{"compound": "Ca2Ni2In", "space_group": "Immm", "method": "r²SCAN", "absorption cross section per particle volume (C_abs/V) for a small sphere immersed in water, 400 to 700 nm [μm²/μm³]": 21, "absorption cross section per particle volume (C_abs/V) for a small sphere immersed in water, 700 to 1350 nm [μm²/μm³]": 7.1}